Crystal, Space group, Case, Method, Remark, Result
hafnium disulfide, #194, V_S, r²SCAN+rVV10 with HSE06 band edges, further charges may be stable, transition level ε(1+/2+) measured from the VBM 1.56 eV; transition level ε(1+/2+) measured down from the CBM 0.32 eV
Ga4TiO8, C2/m, "O vacancy, site 4i at 0.17 0 0.22", HSE06, further charges may be stable, transition level ε(0/2+) measured from the VBM 3.67 eV; transition level ε(0/2+) measured down from the CBM 0.59 eV